Calculated properties

compound & space group & functional & remark & enthalpy of formation [eV/atom] \\
\hline
InGa & P4/mmm & AM05 & doubtful: it includes the strain energy of another functional's geometry & 0.03 \\
NaCdP & F-43m & DFT (PBEsol) & - & -0.28 \\
ordered Zr$_{0.5}$Ti$_{0.5}$Si & Amm2 & rev-vdW-DF2 & - & -0.82 \\
ThCs2Br2Cl3I & Fmm2 & DFT (PBEsol) & - & -2.03 \\
GaTeCl & Pnnm & r²SCAN+rVV10 & - & -0.88 \\
SrCaAu$_{2}$Sb$_{2}$ (strontium calcium gold antimonide) & P-3m1 & r²SCAN+rVV10 & - & -0.95 \\
Rb$_{2}$LiNp$_{3}$O$_{12}$ (rubidium lithium neptunium oxide) & R-3m & DFT (r2SCAN) & - & -2.58 \\
WAl4 & Cm & DFT (r2SCAN) & - & -0.15 \\
intermetallic BaPdLiIn & R3m & r²SCAN+SOC & - & -0.50 \\
Sr$_{4}$TaSbN$_{2}$O$_{6}$ & Amm2 & DFT (LDA) & doubtful: it includes the strain energy of another functional's geometry & -2.53 \\
Cs$_{2}$Y$_{2}$S$_{3}$Te & P3m1 & SCAN & - & -2.02 \\
PtGeSe$_{4}$ & C2/m & r²SCAN+rVV10 & - & -0.37 \\
Sr3Co2Ni4P6 & Immm & DFT (r2SCAN) & - & -0.85 \\
Cu2STe & R3m & DFT (r2SCAN) & - & -0.15 \\
Co$_{3}$Ir$_{3}$Ni$_{2}$Si$_{4}$ (cobalt iridium nickel silicide) & I-42m & PET-OMat-S (machine-learned potential) & - & -0.36 \\
LuNiC2 & Amm2 & DFT (PBEsol) & - & -0.38 \\